First-principles data

MgRhF6 (R-3) | PBEsol+U | highest polar longitudinal frequency 670 cm-1
Sr6Ge (P21/m) | r2SCAN meta-GGA | volume 47.0 Å³/atom